First-principles data

| formula | space group | theory | result |
|---|---|---|---|
| strontium hydride SrH2 | No. 225 | r2SCAN | unit cell volume (12 atoms) 201.2 Å³ |
| intermetallic HfNi6Al | No. 123 | r2SCAN | unit cell volume 94.08 Å³; number of formula units Z 1 |
| intermetallic TaTi3Rh4Cu16 | No. 215 | PET-OMat-S (machine-learned potential) | unit cell volume 308.8 Å³; number of atoms in the cell 24 |
| CaMgZn4 | F-43m | r2SCAN | unit cell volume (Z = 4) 429.1 Å³ |
| AlB2-type YB2 | No. 191 | LDA | unit cell volume (3 atoms) 34.58 Å³ |
| In2SeS | P-6m2 | PBE+D3(BJ) | unit cell volume 223.4 Å³; number of formula units Z 2; volume per atom 27.92 Å³ |
| InB3P2Sb2 | No. 5 | MACE-MPA-0 (machine-learned potential) | unit cell volume 287.0 Å³; number of atoms in the cell 16 |
| hexagonal close-packed Ti | - | EAM (force field) | unit cell volume 35.73 Å³; number of atoms in the cell 2; volume per atom 17.86 Å³ |
| Al6P5As | No. 115 | SCAN+rVV10 | unit cell volume 248.7 Å³; number of formula units Z 1; volume per atom 20.72 Å³ |
| Sc2BN3 | No. 164 | PBE | unit cell volume 56.73 Å³; number of atoms in the cell 6 |
| GdRhF6 | R-3 | r2SCAN | unit cell volume (hexagonal axes, Z = 3) 358.1 Å³ |
| titanium nitride Ti2N | No. 166 | PBEsol | unit cell volume (hexagonal axes, Z = 3) 109.7 Å³; volume per atom 12.19 Å³ |
| intermetallic Mg2ZnAl6 | No. 12 | PBEsol | unit cell volume 327.4 Å³; number of atoms in the cell 18 |
| intermetallic Sc2MnGa3 | No. 194 | r2SCAN | unit cell volume (12 atoms) 205.3 Å³ |
| intermetallic Co4Ni4Pt | No. 139 | r2SCAN | unit cell volume 201.6 Å³; number of atoms in the cell 18 |
| nickel cobalt oxide NiCo2O3 | No. 164 | r2SCAN+U | unit cell volume (6 atoms) 56.94 Å³ |